Calculated properties

| crystal | space group | method | result |
|---|---|---|---|
| NpVF6 | Fm-3m | r2SCAN+U shifted to the HSE06 gap | optical absorption coefficient for vertical transitions at a wavelength of 589 nm 0.00 per μm |
| LiZrPdTl | F-43m | r2SCAN shifted to the HSE06 gap | optical absorption coefficient for vertical transitions at a wavelength of 589 nm 59 per μm; ideal solar cell efficiency for a 0.5 μm thick absorber with direct absorption only 12.1 % |